DFT results

Within r2SCAN+SOC, holes in the valence band of bismuth(III) fluoride in Pnma, orthorhombic is found to have a thermopower at 900 K for a doping level of 1e+18 cm⁻³ of 838 μV/K, a thermopower at 900 K for a doping level of 1e+19 cm⁻³ of 639 μV/K, a thermopower at 900 K for a doping level of 1e+20 cm⁻³ of 441 μV/K and a thermopower at 900 K for a doping level of 1e+21 cm⁻³ of 242 μV/K.
Rb₂KCmF₆ in P2₁/c, monoclinic was studied in r2SCAN, where its K quadrupolar coupling constant CQ (absolute value) equals 1.12 MHz and its highest zero-field quadrupole resonance frequency of the K nuclei equals 0.569 MHz.
ScAgBaTe₂Se in Cmcm, orthorhombic was studied in r2SCAN+rVV10 and r2SCAN, where its frequency of the strongest IR mode equals 143 cm⁻¹, its absolute infrared intensity of the most intense band equals 608 km/mol, its total intensity of the IR-active modes equals 1881 km/mol and its maximum polar LO phonon wavenumber equals 237 cm⁻¹.
BiSrO₂Cl in Cmcm, orthorhombic was studied in r2SCAN, where its mean atomic volume equals 20.1 Å3/atom.
Ba4OBr6 in P63mc was studied in r2SCAN+rVV10 and r2SCAN (remark: signs depend on the cell's orientation), where its piezoelectric charge constant (d15) equals 1.7 pC/N, its piezoelectric charge constant (d31) equals 4.1 pC/N and its piezoelectric charge constant (d33) equals -11.2 pC/N.
MnCo₂La₆ in P-31m, trigonal was studied in r2SCAN (remark: doubtful), where its density of states N(E) averaged over approximately EF ± 0.2 eV equals 0.872 states/eV per atom.
Sr2RhAu3Ga4 in P-4m2 was studied in r2SCAN, where its bandwidth of hyperbolic dispersion equals 0.00 eV and its ⟨ε2^inter⟩ (800–2500 nm) equals 43.
Within r2SCAN, AuRhFe₂ in I4/mmm, tetragonal is found to have a principal component of the electric field gradient at the iron site of 3.12 ×10²¹ V/m², a (Vxx − Vyy)/Vzz at the Fe site of 0.00 and a (Vxx − Vyy)/Vzz at the Rh site of 0.00.
PdMnBa₂O₆ in R-3m, rhombohedral was studied in r2SCAN+U, where its basal-plane hole effective mass equals 14 m₀ and its mh* along c equals 31 m₀.
GaAl₅Mg₂Ba₂ in C222, orthorhombic was studied in r2SCAN, where its density of states N(E) averaged over approximately EF ± 0.4 eV equals 0.349 states/eV per atom, its highest Γ-point phonon frequency of the simulation cell equals 321.1 cm⁻¹ and its BaMgGa₃–BaMgAl₃ mixing energy (I-4m2 endmembers as reference) equals 17.02 meV per atom.
Ca₂O₂F₂ in C2/m, monoclinic was studied in r2SCAN, where its highest phonon frequency ω_max equals 898 cm⁻¹, its average phonon frequency ⟨ω⟩ equals 299 cm⁻¹, its Debye characteristic temperature from the first moment of the phonon spectrum equals 573 K, its largest phonon DOS gap equals 390 cm⁻¹, its zero-point energy (ZPE) equals 55.6 meV per atom and its constant-volume specific heat (Cv, 298 K) equals 0.831 J/(g K).
åkermanite-type CoBa₂Ge₂O₇ was studied in HSE06 (remark: with a line 92% as strong at 697 cm⁻¹), where its position of the strongest IR peak (HSE06) equals 312 cm⁻¹.
CaSrLi₂I₆ in R3, rhombohedral was studied in r2SCAN+rVV10, where its formation energy from the elements equals -1.66 eV/atom.
Bi₂Ca₄S in I4/mmm, tetragonal was studied in r2SCAN+rVV10, where its ΔE_hull equals 64 meV per atom, its cohesive energy equals 3.83 eV/atom, its density ρ equals 4.60 g cm⁻³ and its ΔEf with SOC equals -1.379 eV/atom.
C₂₈H₂₄N₆NiO₄S₄ in P-1, triclinic was studied in r2SCAN+rVV10, where its principal component of the electric field gradient at the nickel site equals -16.6 ×10²¹ V/m², its (Vxx − Vyy)/Vzz at the Ni site equals 0.56, its Ni quadrupolar coupling constant CQ (absolute value) equals 65.1 MHz and its highest zero-field quadrupole resonance frequency of the Ni nuclei equals 34.2 MHz.
Within r2SCAN+DMFT at 600 K, paramagnetic, LiNbO3-type lead nickelate (double counting: following, bands: r2scan, kelvin: 600) is found to have a DMFT band gap in the paramagnetic phase of 0.0 eV, a largest long-time local moment (z component, paramagnetic DMFT) of 1.85 Bohr magnetons and a maximum root-mean-square z component of the instantaneous local moment in DMFT of 1.89 Bohr magnetons.
Cu₆ScY₂ in P6/mmm, hexagonal was studied in r2SCAN, where its ratio of absorption cross-section to particle volume for a small sphere suspended in water at wavelengths of 400 to 700 nm equals 27 μm²/μm³ and its ratio of absorption cross-section to particle volume for a small sphere suspended in water at wavelengths of 700 to 1350 nm equals 3.3 μm²/μm³.
Within r2SCAN, MoScN₂ in R-3m, rhombohedral is found to have a R at λ = 450 nm of 46 %, a R at λ = 550 nm of 46 %, a R at λ = 633 nm of 53 % and a R at λ = 650 nm of 54 %.
Fe₅NaO₈ in Cm, monoclinic was studied in r2SCAN+U, where its elastic shear modulus equals 64 GPa and its elastic modulus (E) equals 171 GPa.
KCO₂N₃ in P2₁/c, monoclinic was studied in HSE06, where its calculated band gap Eg equals 4.72 eV.
cubic TbHg(111) on orthorhombic OsAs₂(010) was studied in r2SCAN+rVV10, where its minimum interfacial distance equals 2.70 Å and its interface dipole potential step ΔV equals -2.10 eV.
amorphous zirconia covered by crystalline NbPd, interfacial oxygen 7 nm⁻² was studied in r2SCAN with HSE06 band edges (remark: a learned potential made the glass; doubtful), where its p-type barrier height equals 3.799 eV.
ordered Hg₀.₅Cd₀.₅Cl in R-3m, rhombohedral was studied in r2SCAN+rVV10, where its mean atomic volume equals 27.7 Å3/atom.
a cubic YAG(110)/cubic niobium iron antimonide (110) heterostructure was studied in r2SCAN+rVV10 with HSE06 band edges, where its valence band offset (Y₃Al₅O₁₂ relative to NbFeSb) equals -3.56 eV and its conduction band offset (Y₃Al₅O₁₂ relative to NbFeSb) equals 1.43 eV.